DFT results

1. K3YBi2S6 (space group C2/m): r2SCAN+rVV10 shifted to the HSE06 gap refractive index at 589 nm (perpendicular to the ab plane) 2.54, refractive index at 589 nm (along a) 2.84, refractive index at 589 nm (along b) 2.84
2. K3NiF6 (space group I4/m): r2SCAN+U shifted to the HSE06 gap refractive index at 589 nm (across c) 1.52, refractive index at 589 nm (along c) 1.44